We ran HSE06 with independent particles, at long wavelengths on wurtz-stannite copper zinc silicon sulfide and found that its long-wavelength birefringence in the independent-particle approximation with HSE06 bands is 0.057 and its zero-frequency refractive index n(0) from HSE06 bands in the IPA is 2.40.